Computed values

compound  space group  functional  spontaneous polarization [μC cm⁻²]  barrier height for polarisation switching, upper bound [meV/atom]  potential-well depth of the polar phase (upper limit) [meV/atom]  upper bound on the ideal switching field [MV/cm]  energy of the nonpolar reference structure relative to the polar phase [meV/atom]
Ba₄Ti₃O₁₀  Fmm2, #42  r²SCAN  30.8  3.9  3.9  2.2  3.9